Calculated properties

C on As's site in Cd2Si2AsP3 (C2) was studied in HSE06, where its (0/−) charge transition level above the VBM equals 0.03 eV and its (0/−) charge transition level below the CBM equals 1.88 eV. Within PBE0, the Ge(Al)–C(Al) center in alpha-alumina (remark: C_Al–Ge_Al(-3) has rearranged away from the named sites; the host may rearrange around C_Al–Ge_Al(-3); C_Al–Ge_Al(-4) can rearrange into a lower defect; C_Al–Ge_Al(-4) has rearranged away from the named sites; the host may rearrange around C_Al–Ge_Al(-4); C_Al–Ge_Al(-4) may not be converged) is found to have a (3−/4−) charge transition level above the VBM of 6.98 eV.